Computed values

DFT (LDA) predicts that Ga4HfSb4Sc2Zr in No. 107 (remark: doubtful: it includes the strain energy of another functional's geometry) has an enthalpy of formation of -0.49 eV per atom.
DFT-r2SCAN gives Ta2V3Ge in R-3m an enthalpy of formation of -0.27 eV per atom.